Task: estimate the DFT-PBEsol result for VZrTe$_8$ (space group P422).
Answer: conventional cell volume 285.1 Å³, number of formula units Z 1 and volume per atom 28.51 Å³

Q: What does WC give for AuPtLa$_2$ (space group R3m)?
A: The unit cell volume (hexagonal axes) is 332.9 Å³ and the number of formula units Z is 3.

Q: What does r²SCAN-L give for EuGe2-type strontium digermanide?
A: The unit-cell volume is 76.08 Å³ and the number of atoms in the cell is 3.

Task: estimate the HSE06+D3 result for Ti$_6$BiS$_{13}$Br (space group R3).
Answer: unit cell volume (hexagonal axes) 1353 Å³ and number of formula units Z 3

Q: What does DFT-PBEsol give for Al$_4$Zr$_3$ (space group Immm)?
A: The unit-cell volume is 260.1 Å³ and the number of atoms in the cell is 14.

Q: What does DFT-r2SCAN give for AuCa$_4$ (space group Pm-3m)?
A: The cell volume is 194.1 Å³, the number of formula units Z is 1 and the volume per atom is 38.83 Å³.

Task: estimate the DFT-r2SCAN result for Ni$_2$Zr$_3$Si$_4$ (space group C2/m).
Answer: unit-cell volume 276.1 Å³ and number of formula units Z 2

Q: What does PET-OMat-S (machine-learned potential) give for InNi$_2$Y$_2$ (space group Immm)?
A: The conventional cell volume (Z = 2) is 202.0 Å³ and the volume per atom is 20.20 Å³.

Q: What does rev-vdW-DF2 give for zirconium diselenide (ZrSe$_2$) (space group R-3m)?
A: The cell volume (hexagonal axes, 9 atoms) is 234.9 Å³.

Task: estimate the N12-SX result for MgGeSe$_2$ (space group P-3m1).
Answer: unit-cell volume (4 atoms) 85.88 Å³ and volume per atom 21.47 Å³

Task: estimate the r²SCAN+rVV10 result for Ca$_{16}$Si$_3$Sb$_2$Te$_7$ (space group Pm).
Answer: unit cell volume (Z = 1) 875.3 Å³

Q: What does DFT-r2SCAN give for LaIr2Si2 (space group P4/nmm)?
A: The conventional cell volume (10 atoms) is 176.0 Å³.

Q: What does DFT-PBE give for CsRb (space group Fm-3m)?
A: The volume of the unit cell is 911.3 Å³ and the number of formula units Z is 4.

Q: What does DFT-HSE06 give for Cu3Al2GaS6 (space group C2/m)?
A: The unit cell volume is 453.8 Å³ and the number of atoms in the cell is 24.

Q: What does OFR2 give for HfSc$_2$N$_2$ (space group Immm)?
A: The volume of the unit cell (10 atoms) is 137.5 Å³.

Task: estimate the DFT-PBE result for YGdAs$_2$ (space group R-3m).
Answer: conventional cell volume (hexagonal axes) 301.8 Å³ and number of formula units Z 3

Q: What does r²SCANh give for Hg$_2$AgBSe$_4$ (space group I-4)?
A: The cell volume V is 383.7 Å³ and the number of atoms in the cell is 16.

Task: estimate the r²SCAN+rVV10 result for B$_2$AsP (space group I-42d).
Answer: unit-cell volume (16 atoms) 201.1 Å³

Task: estimate the DFT-PBE result for Mn2Os5B4 (space group Pbam).
Answer: unit cell volume (Z = 2) 250.6 Å³

Task: estimate the DFT-r2SCAN result for Ba2PdCuP2 (space group Amm2).
Answer: unit-cell volume (12 atoms) 286.9 Å³ and volume per atom 23.91 Å³

Task: estimate the DFT-r2SCAN result for Ca2PtBi3 (space group R32) (remark: doubtful: this method may have relaxed the cell to another structure than the given one).
Answer: cell volume V (hexagonal axes) 1130 Å³, number of formula units Z 6 and volume per atom 31.39 Å³

Q: What does rev-vdW-DF2 give for ZnCu$_2$ (space group P-3m1)?
A: The volume of the unit cell is 37.41 Å³ and the number of formula units Z is 1.

Q: What does revM06 give for ordered Mg$_{0.5}$Hg$_{0.5}$S (space group P-4m2)?
A: The cell volume (4 atoms) is 96.79 Å³ and the volume per atom is 24.20 Å³.

Q: What does DFT-r2SCAN give for Cu$_2$Pd$_3$Sc$_2$ (space group C2/m)?
A: The unit cell volume is 215.7 Å³ and the number of formula units Z is 2.